According to r²SCAN, Au₇Pd₂Mg₂ (space group Immm, orthorhombic) has a formation energy from the elements of -0.31 eV atom⁻¹.
According to PET-OMat-S (machine-learned potential), Y3AlN4 (space group Pm-3m) has a formation energy from the elements of -1.38 eV atom⁻¹.
At the rVV10 level, PtSSe (space group Pm, monoclinic) shows a formation energy from the elements of -0.40 eV atom⁻¹.
According to r2SCAN+rVV10, As₆S₅ (space group P1, triclinic) has a formation energy from the elements of -0.12 eV atom⁻¹.